Simulation summary

According to r2SCAN+SOC, CuCoMn4S8 (F-43m) has a spin contribution to the magnetization of 0.58 T.
According to r2SCAN+SOC, iron (R-3m) has a spin contribution to the magnetization of 2.66 T. Measurements on Fe (bcc, Im-3m) find a saturation magnetisation of 2.14 T (0 K).
At the r2SCAN+SOC level, CuMn2(PO4)2 (P-1) shows a spin contribution to the magnetization of 0.68 T.
At the r2SCAN+SOC level, CrMn2Ni9 (P4/mmm) shows a spin contribution to the magnetization of 1.28 T.
At the r2SCAN+SOC level, CsMgMoCl6 (P312) shows a spin contribution to the magnetization of 0.13 T.
According to r2SCAN+SOC, Y3Co11B4 (P6/mmm) has a spin contribution to the magnetization of 0.58 T. In experiments on it, the saturation moment per atom is 0.261 μB.
At the r2SCAN+SOC level, C18H12F4MnN2O6 (P-1) shows a spin contribution to the magnetization of 0.14 T.
According to r2SCAN+SOC, CuZrTiSe4 (Imma) has a spin contribution to the magnetization of 0.07 T.
According to r2SCAN+SOC, Ni6AlSi (P4/mmm) has a spin contribution to the magnetization of 0.17 T.
At the r2SCAN+SOC level, V2CrIr9 (P4/mmm) shows a spin contribution to the magnetization of 0.12 T.
According to r2SCAN+SOC, EuClF (P4/nmm) has a spin contribution to the magnetization of 1.40 T.
According to r2SCAN+SOC, VCr2Pt9 (P4/mmm) has a spin contribution to the magnetization of 0.47 T.
At the r2SCAN+SOC level, SrCa2Ni9 (R-3m) shows a spin contribution to the magnetization of 0.20 T.
According to r2SCAN+SOC, Ni2Cu (Cmcm) has a spin contribution to the magnetization of 0.41 T.
According to r2SCAN+SOC, Fe5Pt6Ge (Immm) has a spin contribution to the magnetization of 1.23 T.
At the r2SCAN+SOC level, Ta4Co4Ir5 (I4/m) shows a spin contribution to the magnetization of 0.39 T.
According to r2SCAN+SOC, C20H26MnN4O12S2 (P-1) has a spin contribution to the magnetization of 0.10 T.
At the r2SCAN+SOC level, Ti4MnCo3 (P4/mmm) shows a spin contribution to the magnetization of 0.23 T.
According to r2SCAN+SOC, Ti4MnRu3 (P4/mmm) has a spin contribution to the magnetization of 0.11 T.
At the r2SCAN+SOC level, FeCo3Pt (P2_1/m) shows a spin contribution to the magnetization of 1.71 T.
According to r2SCAN+SOC, Co2Ni3Pd (R-3m) has a spin contribution to the magnetization of 1.11 T.
At the r2SCAN+SOC level, Ti2Co3Si (P6_3/mmc) shows a spin contribution to the magnetization of 0.05 T.
According to r2SCAN+SOC, ZnV2S4 (Ima2) has a spin contribution to the magnetization of 0.37 T.
According to r2SCAN+SOC, Sc3Co6Si2 (Im-3m) has a spin contribution to the magnetization of 0.51 T.
At the r2SCAN+SOC level, Ni5PdGa2 (Pbam) shows a spin contribution to the magnetization of 0.24 T.
According to r2SCAN+SOC, CoAuSb2 (P-3m1) has a spin contribution to the magnetization of 0.08 T.
At the r2SCAN+SOC level, Y2MnGa6 (Fm-3m) shows a spin contribution to the magnetization of 0.18 T.
According to r2SCAN+SOC, VNiRh2 (P4/mmm) has a spin contribution to the magnetization of 0.16 T.
At the r2SCAN+SOC level, VPt5Ge (P4/mmm) shows a spin contribution to the magnetization of 0.14 T.
According to r2SCAN+SOC, Ni12IrZn3 (P4/mmm) has a spin contribution to the magnetization of 0.45 T.
At the r2SCAN+SOC level, FeNiPt2 (I4/mmm) shows a spin contribution to the magnetization of 1.06 T.
At the r2SCAN+SOC level, LaMn2Ir3 (P6/mmm) shows a spin contribution to the magnetization of 0.78 T.